We ran r²SCAN on Al$_{2}$In$_{3}$N$_{2}$As$_{3}$ (R3m) and found that its cell volume V (hexagonal axes, Z = 3) is 619.4 Å³. When NiRuZrSi$_{2}$ (I$\bar{4}$m2) is calculated with r²SCAN, the cell volume V (10 atoms) is 144.6 Å³. We ran r²SCAN on Ga$_{2}$Mo$_{6}$Ta$_{6}$Mg$_{4}$C$_{9}$ (C2/m) and found that its cell volume V (54 atoms) is 735.5 Å³. When InNi$_{2}$Y$_{2}$ (Immm) is calculated with PBEsol, the cell volume V is 193.3 Å³ and the number of formula units Z is 2. When AlGe (Pnnm) is calculated with r²SCAN, the cell volume V is 171.2 Å³ and the number of formula units Z is 4. We ran r²SCAN on Pt$_{2}$Te$_{3}$ (R$\bar{3}$c) and found that its cell volume V (hexagonal axes, Z = 6) is 752.1 Å³. When Al$_{2}$CdSe$_{4}$ (R$\bar{3}$m) is calculated with r²SCAN, the cell volume V (hexagonal axes) is 536.1 Å³ and the number of formula units Z is 3. We ran rev-vdW-DF2 on TaSiC2 (Pmm2) and found that its cell volume V is 46.46 Å³ and its number of atoms in the cell is 4.